Q: What does r2SCAN meta-GGA give for the (010) surface of LaCu3Al2 in Cmmm?
A: The E_surf is 1.38 J/m2.

Q: What does r2SCAN meta-GGA give for the (100) surface of ZnZr8N4 in I4/m?
A: The E_surf is 1.77 J/m2.

Q: What does r2SCAN meta-GGA give for the (100) surface of epsilon1-Cu3Ge in Pmmn (ending in Cu3Ge over Cu3Ge)?
A: The E_surf is 1.08 J/m2.

Task: estimate the r2SCAN meta-GGA result for a B₂NiW₂(112) slab in No. 71 (outermost layer B, subsurface W).
Answer: E_surf 3.16 J/m2

Task: estimate the r2SCAN+rVV10 result for the (011) surface of PbGa2S4 in Fddd.
Answer: E_surf 0.51 J/m2

Task: estimate the r2SCAN meta-GGA result for a Ba₃Cl₃F₆In(112̄0) slab in No. 176 (outermost layer Cl, subsurface BaCl and BaF₂).
Answer: E_surf 0.35 J/m2

Q: What does r2SCAN meta-GGA give for a Co₄Fe₄Ga₂TiZn(116) slab in No. 119?
A: The E_surf is 1.99 J/m2.

Q: What does HSE06 hybrid DFT give for an AlGaPt₂Sr(100) slab in No. 119 (8.4 Å thick film) (remark: doubtful: it includes the strain energy of another functional's geometry)?
A: The E_surf is 1.07 J/m2.

Task: estimate the HSEsol result for a thorium monoselenide(110) slab in No. 221 (15.3 Å thick film) (remark: doubtful: it includes the strain energy of another functional's geometry).
Answer: E_surf 1.26 J/m2

Task: estimate the r2SCAN meta-GGA result for a Be₄Ge₄Hf₃Lu(100) slab in No. 42.
Answer: E_surf 1.98 J/m2

Q: What does r2SCAN+D4 give for the (10-2) surface of TaSe3 in P21/m?
A: The E_surf is 0.21 J/m2.

Q: What does r2SCAN meta-GGA give for an Ir₂PtTi₃(101) slab in No. 123 (11.1 Å thick film)?
A: The E_surf is 2.44 J/m2.

Q: What does r2SCAN+rVV10 give for a Ca₂Cd₂S₅Sr(101̄4) slab in No. 160?
A: The E_surf is 0.86 J/m2.

Task: estimate the r2SCAN+rVV10 result for a HgMg₂(100) slab in No. 62.
Answer: E_surf 0.86 J/m2

Task: estimate the r2SCAN+rVV10 result for the (100) surface of KNbPdTe3 in P21/m (ending in K over Te).
Answer: E_surf 0.42 J/m2

Q: What does r2SCAN meta-GGA give for a Ge₃Li₂Nd₂(001) slab in No. 63 (outermost layer LiGe, subsurface Nd₂Ge)?
A: The E_surf is 0.94 J/m2.